First-principles data

DFT (r2SCAN) predicts that MgAl4SiAs6 in I-42d has a cell volume per atom of 23.0 Å^3/atom.
hybrid DFT (HSE06) gives the Ga₄As₃P(110) surface in P4̄3m, #215 (outermost layer Ga₂AsP, subsurface Ga₂As₂, from the bulk band edges) a conduction band minimum below the vacuum level of 3.70 eV.
DFT (r2SCAN) gives Sr3CaMn2O5S2 in I-4m2 a T_N of 83 K, a T_MF of 353 K, a paramagnetic Curie–Weiss temperature of -153 K, a magnon energy bandwidth of 49 meV and a maximum magnon velocity of 8.5 km s⁻¹.
r2SCAN+rVV10 gives Ba3InSe4Br in I4/mcm a shear elastic modulus of 21.8 GPa, a Young's modulus of elasticity of 54.9 GPa, a Poisson's coefficient ν of 0.26, a density ρ of 5.45 g/cm³, a bulk modulus under hydrostatic loading of 37.3 GPa and a universal anisotropy of 0.12.
DFT (r2SCAN) predicts that NaPO3 in P-1 has a mean Na Bader volume of 8.3 Å^3, a mean P Bader volume of 3.0 Å^3 and a mean O Bader volume of 17.2 Å^3.
DFT (r2SCAN) gives TiNbRh₂ in P4/mmm, #123 a cell volume per atom of 15.2 Å^3/atom.
r2SCAN+rVV10 predicts that C22H12Cl2N2O in P-1 has an energy above the hull (EAH) of 320 meV atom⁻¹, a cohesive energy E_c of 5.45 eV/atom and a density ρ of 1.53 g/cm³.
hybrid DFT (HSE06) predicts that Pb₃Sb₂O₈ in C2/m, #12 (+1.5% biaxial strain in the (001) plane) has a theoretical minimum direct energy gap of 3.322 eV.
DFT (r2SCAN) gives Cr₅Rh₆Cu in Immm, #71 a ρ × λ (worst axis) of 16.3 ×10⁻¹⁶ Ω m².
DFT (r2SCAN) predicts that La2ScPt3Ga4 in P-4m2 has a bandwidth of hyperbolic dispersion of 0.00 eV and an average imaginary part of the interband relative permittivity (800–2500 nm) of 36.
r2SCAN+rVV10 gives Ti₂TaTe₆ in C2/m, #12 a mean Ti Bader volume of 10.9 Å^3, a mean Ta Bader volume of 15.8 Å^3 and a mean Te Bader volume of 34.9 Å^3.
HSE03 gives the Ba₂IrO₄(100) surface in I4/mmm, #139 (4.0 Å film) (remark: doubtful: it includes the strain energy of another functional's geometry) a γ_surf of 0.74 J/m².